crystal, space group, theory, remark, result, measured
Fe, No. 225, PBEsol+DMFT, -, Sommerfeld coefficient 7.327 mJ/(mol K²), Fe (phase not stated): Sommerfeld coefficient = 5 mJ/(mol K²) (1 to 20 K)
RhTi7, No. 229, "r2SCAN, harmonic", -, "ratio of upper to lower edge energy of the lowest-energy phonon gap with the r2SCAN meta-GGA (taken as 1 if gapless) 1; zero-point energy (r2SCAN) 30.2 meV atom⁻¹; vib. entropy (298 K, r2SCAN) 271.2 J/(mol K)", -
CaMnSn, P4/nmm, r2SCAN meta-GGA, -, vibrational contribution to the entropy at 50 K 12.3 J/(mol K); vibrational contribution to the entropy at 100 K 39.9 J/(mol K); vibrational contribution to the entropy at 200 K 83.1 J/(mol K); vibrational contribution to the entropy at 298 K 111.0 J/(mol K); vibrational contribution to the entropy at 600 K 162.3 J/(mol K); vibrational contribution to the entropy at 1000 K 200.1 J/(mol K), -
Ni15PdGe4, P4/mmm, r2SCAN meta-GGA, -, energy above the convex hull 47 meV atom⁻¹; cohesive energy of the solid 4.64 eV per atom; DOS at E_F 0.76 per eV per atom; γ_band 35.8 mJ/(mol K²); D_calc 9.48 g/cc, -
amorphous Fe67.5P15C10V7.5, -, r2SCAN meta-GGA, a learned potential made the glass, lattice vibrational entropy at 300 K 3.16 k_B per atom; zero-point energy (ZPE) 45.9 meV atom⁻¹, -
NiAu2As2, P2/m, "PET-MAD, harmonic, on a structure that the potential relaxed and DFT didn't", -, edge ratio ν_high/ν_low of the lowest-lying vibrational band gap predicted by an ML potential (1 for a gapless spectrum) 1; zero-point vibrational energy (ZPVE) from a machine-learning interatomic potential 28.1 meV atom⁻¹; harmonic lattice entropy at 298 K from ML force field phonons 190.0 J/(mol K), -
"a-Ge–P–Te–Se (30 at.% Ge, 10 at.% P, 43 at.% Te and 17 at.% Se)", -, r2SCAN+rVV10, a learned potential made the glass, lattice vibrational entropy at 300 K 5.16 k_B per atom; zero-point energy (ZPE) 25.3 meV atom⁻¹, -
BaHf4(PO4)6, R-3, r2SCAN meta-GGA, -, vibrational contribution to the entropy at 50 K 63 J/(mol K); vibrational contribution to the entropy at 100 K 189 J/(mol K); vibrational contribution to the entropy at 200 K 434 J/(mol K); vibrational contribution to the entropy at 298 K 640 J/(mol K); vibrational contribution to the entropy at 600 K 1110 J/(mol K); vibrational contribution to the entropy at 1000 K 1512 J/(mol K), -